DFT results

Within rev-vdW-DF2, SeTe7Ti4 (#6) is found to have a conventional cell volume (12 atoms) of 321.5 Å³.
Within DFT-PBEsol, Ag5Co4Sn3 (#156) is found to have a conventional cell volume of 187.1 Å³ and a number of atoms in the cell of 12.
Within DFT-PBE, cubic Laves phase MgZn2 is found to have a conventional cell volume of 401.7 Å³ and a number of formula units Z of 8.
Bi4Ga7P2Sb (#160) was studied in r2SCAN+rVV10, where its conventional cell volume (hexagonal axes, Z = 3) equals 1159 Å³ and its volume per atom equals 27.60 Å³.
Within r2SCANh, MgPbSe2 (#122) is found to have a conventional cell volume of 513.5 Å³ and a number of atoms in the cell of 16.
HfTi2 (P-62m) was studied in DFT-PBEsol, where its conventional cell volume equals 110.5 Å³ and its number of atoms in the cell equals 6.
Within DFT-r2SCAN, AsCaNa (#129) is found to have a conventional cell volume of 147.1 Å³ and a number of formula units Z of 2.
Within GFN1-xTB (tight binding), Ni3PtSi4 (#6) (remark: doubtful: it relaxed to a cell whose proportions differ from the given one's by over 8%) is found to have a conventional cell volume of 116.3 Å³ and a number of atoms in the cell of 8.
Within DFT-r2SCAN, Al4CoCu2Ir (#35) is found to have a conventional cell volume (16 atoms) of 204.1 Å³.
Within DFT-PBE, MgNiO2 (#156) is found to have a conventional cell volume of 113.6 Å³ and a number of formula units Z of 3.
Within MACE-MPA-0 (machine-learned potential), Ru3Cu2Ag (P3m1) is found to have a conventional cell volume (6 atoms) of 84.29 Å³.
Within DFT-PBE, Heusler MnNi2Sn (Fm-3m) is found to have a conventional cell volume of 222.3 Å³ and a number of atoms in the cell of 16.
Within DFT-r2SCAN, hR24-B3W is found to have a conventional cell volume (hexagonal axes) of 219.4 Å³ and a number of formula units Z of 6.
SSeZn2 (#156) was studied in MACE-MPA-0 (machine-learned potential), where its conventional cell volume equals 263.7 Å³ and its number of formula units Z equals 3.
CoMoTi (#74) was studied in MS-B86bl, where its conventional cell volume equals 172.5 Å³, its number of formula units Z equals 4 and its volume per atom equals 14.37 Å³.
CsCl-type CoSi (#221) was studied in DFT-PBE, where its conventional cell volume (2 atoms) equals 21.62 Å³.